Computed values

Formula & Symmetry & Functional & Result \\
\hline
monoclinic HgS & C2, No. 5 & r²SCAN+D3(BJ) & cell volume V 288.8 Å³; number of atoms in the cell 12 \\
beta-Mg$_2$Si & - & DFT (r2SCAN) & cell volume V (Z = 4) 254.6 Å³; volume per atom 21.22 Å³ \\